With DD-r2SCANH with spin-orbit coupling, we obtain for Sr<sub>3</sub>(BO<sub>3</sub>)<sub>2</sub> [R-3c, No. 167] a calculated VBM–CBM gap of 8.2 eV. Calculations on 4H-SiC (at a pressure of 4 GPa) with GW (G0W0@PBE) yield a calculated VBM–CBM gap of 3.1 eV. In the lab, SiC (4H, P63mc) at ambient pressure shows a band gap of 3.27 eV (indirect). Calculations on ZnIn4SeS4 [R3m] with hybrid DFT (HSE06) yield a calculated VBM–CBM gap of 0.7 eV. With DFT-PBE, we obtain for Zr2HfC [P63/mmc] a calculated VBM–CBM gap of 0.0 eV.